Formula & Space group & Method & Small-sphere absorption in water over the 400–700 nm range [μm²/μm³] & Small-sphere absorption in water over the 700–1350 nm range [μm²/μm³] \\
\hline
BaPdSn3 & I4mm & r²SCAN & 15 & 6.0 \\
vanadium zinc carbide V5Zn2C3 & No. 166 & r²SCAN & 14 & 4.3 \\
Y3ScSi2C & Immm & r²SCAN & 16 & 4.6 \\
yttrium iridium aluminum boride Y2Ir5AlB2 & No. 127 & r²SCAN & 12 & 4.7 \\
intermetallic YIrGa3 & No. 221 & r²SCAN & 12 & 5.9 \\
intermetallic Y3NiZn & No. 69 & r²SCAN & 20 & 5.2 \\
actinium tin hydride AcSnH & No. 63 & r²SCAN & 12 & 5.5 \\
La8Zn2Al & C2/m & r²SCAN & 15 & 3.8 \\
BaCa4Si3 & P4/mmm & r²SCAN & 13 & 4.2 \\
Y6SiP2Se3 & C2/m & r²SCAN & 13 & 15 \\
intermetallic Ca4RhIr & No. 15 & r²SCAN & 23 & 7.0 \\
YHf4Ir5 & P4/mmm & r²SCAN & 17 & 6.5 \\